First-principles data

Ba2GaSi3Zn4 (space group P-4m2) | r2SCAN | imaginary part of the interband dielectric function at 0.5 eV 50 | imaginary part of the interband dielectric function at 0.75 eV 29 | imaginary part of the interband dielectric function at 1 eV 19 | imaginary part of the interband dielectric function at 1.25 eV 15 | imaginary part of the interband dielectric function at 1.5 eV 12 | imaginary part of the interband dielectric function at 2 eV 17
GaInMg4 (space group P4/mmm) | r2SCAN | imaginary part of the interband dielectric function at 3 eV 14 | imaginary part of the interband dielectric function at 5 eV 2.7
BaPd2Zn3 (space group Cmcm) | r2SCAN | imaginary part of the interband dielectric function at 0.5 eV 85 | imaginary part of the interband dielectric function at 0.75 eV 56 | imaginary part of the interband dielectric function at 1 eV 35 | imaginary part of the interband dielectric function at 1.25 eV 26 | imaginary part of the interband dielectric function at 1.5 eV 22 | imaginary part of the interband dielectric function at 2 eV 16
As4MgPt3Sr2 (space group P-4m2) | r2SCAN | imaginary part of the interband dielectric function at 0.5 eV 50 | imaginary part of the interband dielectric function at 0.75 eV 26 | imaginary part of the interband dielectric function at 1 eV 31 | imaginary part of the interband dielectric function at 1.25 eV 23 | imaginary part of the interband dielectric function at 1.5 eV 16 | imaginary part of the interband dielectric function at 2 eV 6.8